First-principles data

With r²SCAN+rVV10, we obtain for Bi2ThK2 (No. 166) a volume of the conventional unit cell (hexagonal axes, Z = 3) of 601.5 Å³.

Calculations on Pb2BrCl3 (No. 31) with r²SCAN+rVV10 yield a unit cell volume (12 atoms) of 318.5 Å³ and a volume per atom of 26.54 Å³.